* rhombohedral AsCl3 [R-3]: HSE06+D3 lattice constant a 6.921 Å, lattice constant c 19.89 Å, density 2.189 g/cm³, mean distance to the nearest neighbour 2.185 Å, shortest distance from As to its first shell of neighbours 2.185 Å, longest distance from As to its first shell of neighbours 2.185 Å
* orthorhombic V2TeO7 [Pca2_1]: r2SCAN density 3.17 g/cm³, energy above competing phases 21 meV/atom, cohesive energy 5.18 eV/atom
* Ba2MgGe2O7 [P-421m], (001) surface, ending in 2 Ba over 2 O, from the bulk band edges: r2SCAN surface electron affinity -0.79 eV
* monoclinic Pt16BiP [C2/m]: PBEsol density of states within about 0.4 eV of the Fermi level 0.946 states/eV per atom, shear modulus (Hill average) 37.51 GPa, Young's modulus (Hill average) 106.7 GPa, Poisson's ratio (Hill average) 0.422, longitudinal speed of sound in a polycrystal 3.751 km/s, transverse speed of sound in a polycrystal 1.374 km/s
* rhombohedral CaMgCu2As2 [R-3m]: r2SCAN density 5.03 g/cm³, energy above competing phases 27 meV/atom, cohesive energy 3.58 eV/atom
* trigonal BaSb2O6 [P-31m], temperature: 300: Boltzmann equation in PET-MAD, on a structure that the potential relaxed and DFT didn't mean lattice thermal conductivity at 300 K by the Boltzmann equation in a learned potential 7.81 W/(m K), lattice thermal conductivity in its best direction at 300 K by the Boltzmann equation in a learned potential 9.71 W/(m K), lattice thermal conductivity in its worst direction at 300 K by the Boltzmann equation in a learned potential 4.02 W/(m K), ratio of the best direction's lattice thermal conductivity to the worst's at 300 K by the Boltzmann equation in a learned potential 2.42, mean lattice thermal conductivity with one isotope of each element at 300 K by the Boltzmann equation in a learned potential 7.87 W/(m K), mean width of the phonons, as a share of their frequency, at 300 K by the Boltzmann equation in a learned potential 0.95 %
* rhombohedral Y3Pd7Ag2 [R-3m]: r2SCAN mean Bader basin volume (Y) 16.1 Å³, mean Bader basin volume (Pd) 19.7 Å³, mean Bader basin volume (Ag) 18.7 Å³
* amorphous silicon zirconium oxynitride (Zr/(Si+Zr) = 0.09, N/(N+O) = 0.62): r2SCAN+rVV10 (remark: a learned potential made the glass) density 3.115 g/cm³, Young's modulus 190.427 GPa, mean coordination of the cations 4.177, mean bond length 1.762 Å, formation energy -1.767 eV/atom
* orthorhombic C6H14Ge3N2O6 [P2_12_12]: r2SCAN+rVV10 field gradient Vzz (N) -5.94 ×10²¹ V/m², field gradient's asymmetry (N) 0.52, quadrupole coupling size (N) 2.93 MHz, highest NQR line (N) 2.58 MHz
* tetragonal AgMg2InTe4 [I-42m], carriers: holes: a model fitted to full electron-phonon transport (PBEsol, on bands fitted to HSE06's, with spin-orbit coupling) best power factor with holes, as a mean over directions, by a model fitted to full matrix elements 12 μW/(cm K²)
* Fe5Rh4Ir [P4/mmm]: r2SCAN resistivity times mean free path along worst axis 13.6 ×10⁻¹⁶ Ω m², spin polarisation of current 55 %
* monoclinic In3Se2S2 [C2/m]: r2SCAN+rVV10 interband ε2 (0.5 eV) 8.7, interband ε2 (0.75 eV) 6.3, interband ε2 (1 eV) 5.4, interband ε2 (1.25 eV) 3.6, interband ε2 (1.5 eV) 2.6, interband ε2 (2 eV) 1.3